r²SCAN gives lead mercury tungsten oxide (Pb2HgWO6) (C2, monoclinic) a unit cell volume of 324.4 Å³ and a number of atoms in the cell of 20.